| compound | symmetry | functional | result |
|---|---|---|---|
| HfGeO4 | I41md | MACE-MPA-0 (machine-learned potential) | unit-cell volume (Z = 4) 269.2 Å³ |
| TcSi | Pm-3m | PBEsol | cell volume V 25.48 Å³; number of formula units Z 1 |
| TlGaSeTe | Pm | LDA | unit cell volume 431.5 Å³; number of atoms in the cell 16 |
| Ca2AsH | P4/nmm | SevenNet-l3i5 (machine-learned potential) | volume of the conventional unit cell 165.7 Å³; number of formula units Z 2 |